First-principles data

La2SnS5 (Pbam); r²SCAN (remark: may be too low, without LO-TO splitting); phonon cutoff frequency 332 cm⁻¹
CaMg$_{2}$SbN (P4/mmm); r²SCAN; effective mass of conduction electrons within the a–b plane 0.094 m_0; electron effective mass along c 0.87 m_0
KAuSe$_{2}$O$_{8}$ (P-1); r²SCAN (remark: doubtful); average electron effective mass 5.37 m_0
zinc hexafluoroarsenate (P-1); r²SCAN+rVV10; electron effective mass at 13° from the normal to the ac plane 0.64 m_0; electron mass 2° off the a-axis 0.74 m_0; electron effective mass at 4° from the normal to the ab plane 0.99 m_0
intermetallic TaCu$_{5}$ (P4/mmm), (101) slab, d$_{slab}$ = 5.2 Å; r²SCAN; DOS within ~0.2 eV of E$_{F}$ 0.699 states/eV per atom
Cs$_{3}$ClF$_{2}$ (P-3m1); r²SCAN+rVV10; formation energy relative to the convex hull 32 meV/atom; atomisation energy per atom 3.60 eV/atom; theoretical density 4.29 g/cc
magnesium molybdenum phosphide (Mg$_{3}$MoP$_{4}$) (Pmn2$_{1}$); HISS+SOC; lowest zone-centre optic mode frequency (negative when imaginary) 63.41 cm⁻¹
tetragonal NbIr(100) on top of orthorhombic CaPtO$_{3}$(010); r²SCAN+rVV10; shortest distance across the interface 1.82 Å; interfacial dipole -2.71 eV